V6SnGe (Amm2) was studied in r²SCAN, where its μ0M equals 0.20 T and its degree of spin polarisation at the Fermi energy equals 52 %.